First-principles data

Crystal & Space group & Method & Lightness (L*) & Color coordinate a* & CIELAB yellow-blue coordinate b* & Chroma C* \\
\hline
LaYW$_{2}$C$_{3}$ & Cm, no. 8 & DFT-r2SCAN & 71 & 6 & 3 & 7 \\
BaPd$_{2}$In & P6$_{3}$/mmc, no. 194 & DFT-r2SCAN & 74 & 2 & 4 & 5 \\
WRh$_{2}$Pt$_{4}$ & C2/m, no. 12 & DFT-r2SCAN & 87 & 0.00 & 0.00 & 0.00 \\
SrRuZn2Ga & P4/mmm & DFT-r2SCAN & 66 & -5 & -5 & 7 \\
Fe2TmO4 & C2/m & r²SCAN+U & 41 & 3 & -1 & 3 \\
MgCu$_{6}$Si$_{2}$ & P4/mmm, no. 123 & DFT-r2SCAN & 80 & 4 & 3 & 5 \\
BaPdCuAl & R3m & DFT-r2SCAN & 79 & 4 & 8 & 9 \\
Zr$_{8}$Sb & I4/mmm, no. 139 & DFT-r2SCAN & 80 & 1 & 3 & 3 \\
Cu$_{2}$SbTe$_{2}$ & P6$_{3}$/mmc, no. 194 & r²SCAN+rVV10 & 85 & -1 & -2 & 2 \\
Cu2RhGa & F-43m & DFT-r2SCAN & 80 & 2 & 8 & 8 \\
PdCu$_{5}$Si$_{2}$ & Immm, no. 71 & DFT-r2SCAN & 78 & 7 & 6 & 9 \\
Y$_{2}$CuAuGe$_{2}$ & P3m1, no. 156 & DFT-r2SCAN & 83 & 0.00 & 7 & 7 \\
Ti$_{2}$NbPd$_{8}$ & C2/m, no. 12 & DFT-r2SCAN & 80 & 1 & 0.00 & 1 \\
FePt$_{2}$Cu & Pmmm, no. 47 & DFT-r2SCAN & 83 & -1 & -1 & 2 \\
CaSc2Cu9 & R-3m & DFT-r2SCAN & 83 & 1 & 11 & 11 \\
LaAu$_{2}$Zn$_{6}$ & P4/mmm, no. 123 & DFT-r2SCAN & 87 & -5 & 2 & 5 \\
Ni$_{2}$Zn$_{2}$Al & Imma, no. 74 & DFT-r2SCAN & 75 & 3 & 11 & 11 \\
Zr$_{4}$Ru$_{3}$Rh & Pmmm, no. 47 & DFT-r2SCAN & 74 & 3 & 1 & 3 \\
Rh2PdSn4 & R-3m & DFT-r2SCAN & 76 & 2 & -3 & 4 \\
ScMoGe & P4/nmm, no. 129 & DFT-r2SCAN & 78 & 6 & -4 & 7 \\
Ca$_{4}$SiAs & P4/mmm, no. 123 & DFT-r2SCAN & 61 & -2 & -3 & 4 \\
SrCa2B18 & P4/mmm & DFT-r2SCAN & 62 & -2 & -6 & 6 \\
Ca$_{2}$MgPd$_{4}$Ga$_{3}$ & P$\bar{4}$m2, no. 115 & DFT-r2SCAN & 87 & -1 & 10 & 10 \\
SrMg$_{4}$Sn$_{3}$ & P4/mmm, no. 123 & DFT-r2SCAN & 79 & -2 & -4 & 5 \\